Within r2SCAN+rVV10, C4H3CuI2N2 in P21/c is found to have an elastic stiffness constant C44 of 5.0 GPa, an elastic stiffness constant C55 of 3.1 GPa, an elastic stiffness constant C66 of 5.0 GPa, an elastic stiffness constant C15 of 0.7 GPa, an elastic stiffness constant C25 of 0.0 GPa and an elastic stiffness constant C35 of 1.7 GPa. Within r2SCAN+U, the (11-20) surface plane of 2H-BaMnO3 in No. 194 (top layer O, then BaMnO, from the bulk band edges) is found to have a surface electron affinity χ of 3.50 eV. Within r2SCAN0, monoclinic Ag3VO4 is found to have a computed minimum vertical gap between the valence and conduction bands of 3.61 eV. Within HSE06, ZnAl2SiN4 in No. 121 is found to have a lowest optical-branch frequency at the BZ center (negative for an imaginary mode) of 222.1 cm-1. Mn3PdO8 in R-3m was studied in r2SCAN + spin-orbit coupling, where its magnetocrystalline anisotropy K equals 0.55 MJ/m³, its MAE equals 0.15 meV per magnetic atom, its magnetocrystalline anisotropy field μ₀H_A equals 1.7 T, its magnetic hardness parameter κ equals 1.02, its upper limit of the energy product equals 132 kJ/m³ and its magnetic polarization J (spin only) equals 0.82 T. Within r2SCAN, Zn3Al2Se6 in No. 146 is found to have a formation energy from the elements of -0.92 eV per atom. Y2Co2Zn3 in C2/m was studied in r2SCAN, where its DOS(E_F) equals 0.48 per eV per atom. C24H16O4 in No. 5 was studied in r2SCAN+rVV10, where its C–H nearest-neighbor distance equals 1.08 angstrom, its C–O nearest-neighbor distance equals 1.22 angstrom and its shortest C–C bond length equals 1.36 angstrom. Within r2SCAN+rVV10 with HSE06 band edges, a tetragonal InGaAs2(100) [zincblende (110)]/tetragonal ZnSnAs2(110) junction (remark: not checked against measurements) is found to have a hole barrier from InGaAs2 into ZnSnAs2 of 0.01 eV and an electron barrier from ZnSnAs2 into InGaAs2 of -0.07 eV. Within r2SCAN, Y2NiS in Cmcm is found to have an elastic stiffness constant C11 of 138 GPa, an elastic stiffness constant C12 of 45.6 GPa, an elastic stiffness constant C13 of 83.9 GPa, an elastic stiffness constant C22 of 139 GPa, an elastic stiffness constant C23 of 58.0 GPa and an elastic stiffness constant C33 of 139 GPa. Ruthenium substituting for gallium in GaAs was studied in DD-RSH-CAM, where its E_ZPL (electron capture, initial charge +1) equals 0.94 eV, its reorganization energy for electron capture by the q = +1 defect equals 0.22 eV, its average vibrational quantum for electron capture by a centre of charge +1 equals 21 meV, its Huang–Rhys factor (lower bound) for electron capture in the +1 charge state equals 10.1, its classical NMP barrier (e⁻ capture, initial charge state +1) equals 0.61 eV and its luminescence band maximum for radiative capture of an electron by the defect with charge +1 equals 0.73 eV. Within r2SCAN+rVV10, MnTaTe4 in No. 164 is found to have a formation energy from the elements of -0.38 eV per atom. Within r2SCAN+rVV10, Sc3Ge7 in Cmmm is found to have an atomic volume of 17.9 Å³/atom. Within BLYP, rock-salt InTe (uniaxially strained by -3% along [111]) is found to have a lowest optical-branch frequency at the BZ center (negative for an imaginary mode) of 53.10 cm-1. Within r2SCAN, Mg7Ga5Sn in No. 44 is found to have a bandwidth of hyperbolic dispersion of 0.00 eV and an interband ε_2 averaged over 800–2500 nm of 92. Within r2SCAN+rVV10, harmonic, Ba2Ca2As2O in No. 139 is found to have a softest optical mode frequency at the Γ point (r2SCAN, negative for an unstable mode) of 69 cm-1, a highest zone-centre mode frequency from r²SCAN, neglecting LO–TO splitting of 335 cm-1, a lowest cell-doubling phonon frequency (r2SCAN, negative if imaginary) of 34 cm-1, a r2SCAN most negative phonon frequency (0 if no imaginary modes) of 0 cm-1, a max. phonon freq. (r2SCAN) of 412 cm-1 and a centre of gravity of the r²SCAN vibrational density of states of 160 cm-1. Within r2SCAN, Hf3RhIr2 in P4/mmm is found to have a Hf–Ir nearest-neighbor distance of 2.82 angstrom and a Hf–Rh nearest-neighbor distance of 2.83 angstrom. Within HSE06 + spin-orbit coupling, electrons in the conduction band of CaBi2F12 in No. 2 is found to have a S (900 K, doping 1e+18 cm⁻³) of -649 μV K⁻¹, a S (900 K, doping 1e+19 cm⁻³) of -451 μV K⁻¹, a S (900 K, doping 1e+20 cm⁻³) of -256 μV K⁻¹ and a S (900 K, doping 1e+21 cm⁻³) of -83 μV K⁻¹. Within r2SCAN, MgRh2 in P63/mmc is found to have a Rh 4d partial density of states at the Fermi level per eV per Rh atom of 0.82. Within r2SCAN, BeSnAsP in No. 24 (remark: signs depend on the cell's orientation) is found to have an electronic contribution to the Pockels coefficient r63 of 1.26 pm/V, an electronic contribution to the Pockels coefficient r52 of 1.34 pm/V and an electronic contribution to the Pockels coefficient r41 of 1.35 pm/V. K4Br2ClF in No. 74 was studied in r2SCAN+rVV10, where its E_above_hull equals 60 meV atom⁻¹, its cohesive energy E_c equals 3.35 eV per atom and its ρ_calc equals 2.62 g/cm³. ThP2O6F2 in No. 164 was studied in r2SCAN+rVV10, where its E_above_hull equals 31 meV atom⁻¹, its cohesive energy E_c equals 6.03 eV per atom, its ρ_calc equals 4.63 g/cm³ and its energy of formation including the spin-orbit interaction equals -3.096 eV per atom. Within r2SCAN, NbNiB3 in Cmcm is found to have an elastic stiffness constant C11 of 470 GPa, an elastic stiffness constant C12 of 160 GPa, an elastic stiffness constant C13 of 160 GPa, an elastic stiffness constant C22 of 594 GPa, an elastic stiffness constant C23 of 126 GPa and an elastic stiffness constant C33 of 593 GPa. ordered Ta0.5Nb0.5Zn2 in No. 216 was studied in r2SCAN (remark: metallic, and in good metals electrons carry most of the heat), where its bulk-to-shear modulus ratio equals 1.60, its longitudinal sound velocity equals 5.43 km s⁻¹, its shear wave velocity equals 3.17 km s⁻¹, its average speed of sound equals 3.52 km s⁻¹, its Debye temperature equals 428 K and its minimum lattice thermal conductivity equals 1.1 W m⁻¹ K⁻¹.